DFT results

Crystal & Symmetry & System & Functional & ΔE between dopant acceptor level E$_{A}$ and nearest band edge [eV] \\
\hline
YIn(BO$_{3}$)$_{2}$ & R$\bar{3}$ & Be on the B site & derived from HSE06, and from the study of a defect (r2SCAN, against HSE06's band edges, with one trapped carrier's self-interaction removed) & 1.56 \\